Simulation summary

Calculations on KLi2BiS4 [I-42m, #121] with AK13 yield a direction-averaged optical dielectric constant of 4.144 and a zero-frequency electronic refractive index (directional average) of 2.036. With PET-OMat-S (machine-learned potential), we obtain for MgTaVO6 [Cm, #8] a cell volume per atom of 12.1 A^3/atom. Calculations on neutral Va_As (site 1 of 2) in ordered YAs0.75Sb0.25 [Cmmm, #65] (32-atom cell, from the pure elements) with rMS-RPBEl (remark: doubtful: it includes the strain energy of another functional's geometry) yield an E_form of 3.40 eV. Calculations on B_Si in In2Si2O7 [C2/m, #12] (1 in 8) with DFT-r2SCAN yield a substitutional energy of 4.31 eV.